formula	symmetry	theory	remark	result
TaW3	#40	DFT (r2SCAN)	-	unit-cell volume (Z = 4) 266.7 Å³
NaRbAu2	#225	PET-OMAD-S (machine-learned potential)	-	cell volume V 440.9 Å³; number of atoms in the cell 16
Ac4Bi2N2S	#12	r2SCAN+rVV10	-	unit cell volume (Z = 2) 546.5 Å³
Pd4NiCuSn2	#47	MACE-MPA-0 (machine-learned potential)	-	unit cell volume (8 atoms) 125.5 Å³
Bi2SO6	#15	DFT (LDA)	-	cell volume 460.4 Å³; number of atoms in the cell 36
δ1-MoN	-	OFR2	-	conventional cell volume 20.08 Å³; number of formula units Z 1
ZrO2	Pnma	MACE-MPA-0 (machine-learned potential)	-	unit cell volume (Z = 4) 183.7 Å³
MnB2	P6/mmm	SevenNet-l3i5 (machine-learned potential)	not the ground state	unit cell volume 22.48 Å³; number of atoms in the cell 3